ZnSiF₆ (R3̄)
functional: r²SCAN
volume per atom: 11.0 Å³/atom